{"formula": "monoclinic Li5AlS4", "sg": "P21/m", "case": "hole-type charge carriers", "xc": "r2SCAN+SOC", "Seebeck coefficient at 900 K (doping 1e+18 per cm³) [μV/K]": 733, "Seebeck coefficient at 900 K (doping 1e+19 per cm³) [μV/K]": 535, "Seebeck coefficient at 900 K (doping 1e+20 per cm³) [μV/K]": 340, "Seebeck coefficient at 900 K (doping 1e+21 per cm³) [μV/K]": 170}
{"formula": "hexagonal RbSr(CO3)F", "sg": "P-6m2", "case": "hole-type charge carriers", "xc": "r2SCAN+SOC", "Seebeck coefficient at 900 K (doping 1e+18 per cm³) [μV/K]": 754, "Seebeck coefficient at 900 K (doping 1e+19 per cm³) [μV/K]": 556, "Seebeck coefficient at 900 K (doping 1e+20 per cm³) [μV/K]": 358, "Seebeck coefficient at 900 K (doping 1e+21 per cm³) [μV/K]": 160}
{"formula": "orthorhombic yttrium orthoscandate", "sg": "Imma", "case": "hole-type charge carriers", "xc": "r2SCAN+SOC", "Seebeck coefficient at 900 K (doping 1e+18 per cm³) [μV/K]": 707, "Seebeck coefficient at 900 K (doping 1e+19 per cm³) [μV/K]": 509, "Seebeck coefficient at 900 K (doping 1e+20 per cm³) [μV/K]": 315, "Seebeck coefficient at 900 K (doping 1e+21 per cm³) [μV/K]": 151}
{"formula": "orthorhombic SrAu2SnSe4", "sg": "I222", "case": "electron carriers", "xc": "r2SCAN+SOC", "remark": "The undoped crystal's own electrons and holes change the coefficient by 10 μV/K or more up to 10¹⁸ per cm³ at 900 K, and the second set's often at heavier doping and lower temperature too. Those values hang on the gap, and on giving electrons and holes the same relaxation time. r2SCAN usually makes a gap too narrow. HSE06 gives these bands a gap of 1.28 eV", "Seebeck coefficient at 900 K (doping 1e+18 per cm³) [μV/K]": -486, "Seebeck coefficient at 900 K (doping 1e+19 per cm³) [μV/K]": -465, "Seebeck coefficient at 900 K (doping 1e+20 per cm³) [μV/K]": -279, "Seebeck coefficient at 900 K (doping 1e+21 per cm³) [μV/K]": -118}